compound & symmetry & system & method & result \\
\hline
V$_{2}$Ti$_{3}$O$_{9}$ & C2/c, no. 15 & at T = 600 K & r2SCAN+U & lattice thermal conductivity along the a axis 3.7 W m⁻¹ K⁻¹; b-axis lattice thermal conductivity 3.5 W m⁻¹ K⁻¹; LTC along the c-axis 3.7 W m⁻¹ K⁻¹ \\
YSbS$_{3}$ & P2$_{1}$/m, no. 11 & - & r2SCAN+rVV10 & closest Sb–S contact distance 2.49 Å; closest Y–S contact distance 2.73 Å \\